We ran WC on a (100) film of BaZnTiSe4 (about 12 Å thick (on the ordered crystal's own axes), with Te for the outermost Se) and found that its calculated E_g (direct) is 1.489 eV. When UI₂Br₂ (space group C2/c) is calculated with r2SCAN+rVV10, the Br NQCC (absolute value) is 77.3 MHz and the maximum bromine nuclear quadrupole resonance (NQR) frequency is 39.4 MHz. We ran r2SCAN+rVV10 on RbTlSe (space group P3m1) and found that its shortest Tl–Se bond length is 2.97 Å and its shortest Rb–Se bond length is 3.31 Å. We ran PBEsol on MoRh3Ga2 (space group P4/mmm) and found that its wavenumber of the lowest-lying optical phonon at the Brillouin zone centre (negative if imaginary) is 88.99 cm^-1. When Ba₂AgZn₂ (space group Amm2) is calculated with r2SCAN, the reflectance (λ = 450 nm) is 62 %, the reflectance (λ = 550 nm) is 60 %, the reflectance (λ = 633 nm) is 57 % and the reflectance (λ = 650 nm) is 57 %. When lanthanum replacing barium (site 1 of 3) in Ba₆Ga₂O (space group P2₁/c) (1/24 substitution) is calculated with HSE06, the DOS within ~0.4 eV of E_F is 0.749 states/eV per atom. When BaSrHf2O6 (space group R3) (+0.75% shear strain between [0001] and [11-20]) is calculated with HSE06+BSE, the n(589 nm) with excitonic effects is 2.029. We ran HSE06 on a copper interstitial in amorphous Nb₂₈.₅₇O₇₁.₄₃ (site-averaged) (remark: this method missed its lab check; a learned potential made the glass) and found that its +3 → +2 charge transition level above the valence band top, atoms fixed in the relaxed structure of charge state +3 is 2.25 eV, its vertical defect level below E_c, charge state +3 to +2 is 2.07 eV, its +2 → +1 charge transition level above the valence band top, atoms fixed in the relaxed structure of charge state +2 is 4.01 eV, its vertical defect level below E_c, charge state +2 to +1 is 0.31 eV, its +1 → +2 charge transition level above the valence band top, atoms fixed in the relaxed structure of charge state +1 is 1.10 eV and its vertical defect level below E_c, charge state +1 to +2 is 3.22 eV. When TbGaTeO6 (space group P312) is calculated with r2SCAN, the volume is 12 Å3/atom. We ran HSE06 on Mg2InPN4 (space group Pmn21) and found that its calculated smallest valence-to-conduction band separation at the same k-point is 3.24 eV and its calculated fundamental gap including spin–orbit effects is 3.21 eV. We ran DD-RSH-CAM on sulfur replacing oxygen in alpha-PbO2-type germanium oxide (space group Pbcn) and found that its (3+/2+) thermodynamic transition level above the valence band edge is 0.87 eV, its (3+/2+) thermodynamic transition level below the conduction band edge is 4.38 eV, its (2+/0) thermodynamic transition level above the valence band edge is 3.00 eV and its (2+/0) thermodynamic transition level below the conduction band edge is 2.25 eV. We ran r2SCAN+rVV10 on HgH₂SCl₂ (space group Cmc2₁) and found that its shortest H–S bond length is 1.36 Å, its shortest H–Cl bond length is 2.33 Å and its shortest Hg–S bond length is 2.50 Å. We ran r2SCAN on Rb₂Al₂O(PO₄)₂ (space group P1̄) and found that its elastic constant C44 is 16.3 GPa, its elastic constant C55 is 18.9 GPa, its elastic constant C66 is 20.4 GPa, its elastic constant C14 is 0.1 GPa, its elastic constant C15 is -0.4 GPa and its elastic constant C16 is 1.4 GPa. We ran HSE06 on Rb₂TeBrClF₄ (space group P1̄) and found that its calculated band gap is 4.8 eV. When Zr4C3N (space group Cmmm) is calculated with TM, the volume is 13 Å3/atom. When Ni₃Cu₃Ga₂ (space group Pmmm) is calculated with LDA, the DOS within ~0.2 eV of E_F is 0.357 states/eV per atom. When amorphous Mo₅₁Si₄₉ is calculated with r2SCAN (remark: a learned potential made the glass), the density is 7.17 g/cc. When BaAuZn₂Al (space group I4mm) is calculated with r2SCAN, the absorption cross section per particle volume (C_abs/V) for a small sphere immersed in water, 400 to 700 nm is 23 μm²/μm³ and the absorption cross section per particle volume (C_abs/V) for a small sphere immersed in water, 700 to 1350 nm is 3.6 μm²/μm³. We ran r2SCAN shifted to the HSE06 gap on ordered Ba₁.₅Sr₀.₅PaN₃ (space group C2/m) and found that its zero-frequency electronic refractive index is 2.62, its electronic contribution to the dielectric constant is 6.84, its index of refraction n for 589 nm light is 2.95, its Δn (long-wavelength limit) is 0.097, its birefringence at 589 nm is 0.131 and its direct absorption edge (α = 1 μm⁻¹) is 1.48 eV. When YRhBi₂ (space group I4/mmm) is calculated with r2SCAN+rVV10, the ħω_p is 4.20 eV, the rms band velocity at the Fermi level is 5.47 ×10⁵ m/s, the electrical resistivity times electron MFP is 17.7 ×10⁻¹⁶ Ω m², the min. plasma freq. is 3.29 eV, the ħω_p (max) is 4.59 eV and the resistivity × MFP along the best axis is 15.1 ×10⁻¹⁶ Ω m². When KCoSe₂ (space group R3m) is calculated with r2SCAN (remark: doubtful), the hole conductivity effective mass (directional harmonic mean) is 7.188 m_0. We ran HSE06 on K₃La₂CeSe₆ (space group C2/m) and found that its calculated smallest valence-to-conduction band separation at the same k-point is 3.18 eV. When SrMgGe₂O₆ (space group C2/c) is calculated with r2SCAN, the EFG V_zz (Sr) is 7.65 ×10²¹ V/m², the EFG asymmetry (Sr) is 0.11, the Sr NQCC (absolute value) is 56.4 MHz, the maximum strontium nuclear quadrupole resonance (NQR) frequency is 9.40 MHz, the EFG V_zz (Mg) is -0.66 ×10²¹ V/m² and the EFG asymmetry (Mg) is 0.33. When Fe₇Co (space group Im3̄m) is calculated with r2SCAN, the ΔE_f is -0.1 eV per atom.